{"compound": "Mo2TiSi3", "space_group": "Amm2", "system": "-0.75% uniaxial strain along [010]", "method": "MACE-MPA-0 (machine-learned potential)", "lowest Γ-point phonon frequency excluding acoustic modes (imaginary reported as negative) [cm-1]": 104.1}
{"compound": "ordered Ba0.5Sr0.5PdIn", "space_group": "P-3m1, trigonal", "method": "DFT (r2SCAN)", "hyperbolic window width [eV]": 0.00, "interband ε2 averaged over 800–2500 nm": 28}